{"compound": "hexagonal LaGa₂", "space_group": "P6/mmm", "method": "PET-OMat-S (machine-learned potential)", "cell volume V (Z = 1) [Å³]": 72.44, "volume per atom [Å³]": 24.15}
{"compound": "tetragonal Ag₂ZnSiO₄", "space_group": "I4̄2m", "method": "PBEsol", "cell volume V [Å³]": 202.4, "number of formula units Z": 2}
{"compound": "tetragonal BaPtPbF", "space_group": "P4/nmm", "method": "r2SCAN", "unit cell volume (8 atoms) [Å³]": 192.5, "volume per atom [Å³]": 24.06}
{"compound": "BiTeSe", "space_group": "C2/m", "method": "r2SCAN+rVV10", "cell volume V (Z = 4) [Å³]": 394.4}